{"compound": "CdMg3Te4", "space_group": "P-4m2, tetragonal", "method": "r2SCAN meta-GGA", "hole Fröhlich coupling constant": 1.1, "Fröhlich α for electrons": 0.53}